Simulation summary

Formula  Symmetry  System  Method  Result
Mg2Be8Se7S3  No. 115  element: Mg  a learned potential, harmonic, at constant volume, without any electrons' part, on a structure that the potential relaxed and DFT didn't  harmonic heat capacity at 298 K by a learned potential 396 J/(mol K)
BaHf(BO3)2  No. 167  -  r²SCAN, harmonic  ratio of the lowest phonon gap's upper edge to its lower (1 if there is no gap) by r2SCAN 1.05; zero-point energy by r2SCAN 92.3 meV per atom; vibrational entropy at 298 K by r2SCAN 193 J/(mol K)
TmNi3Ga2  No. 191  -  r2SCAN  energy above hull 10 meV/atom; states at Fermi level 0.44 per eV per atom; unenhanced Sommerfeld coefficient 6.24 mJ/(mol K²); density 9.33 g/cm³
HfTiGe  No. 129  +3% equibiaxial strain in (110), other strain components zero  PBEsol+DMFT  electronic heat capacity coefficient γ 7.434 mJ/(mol K²)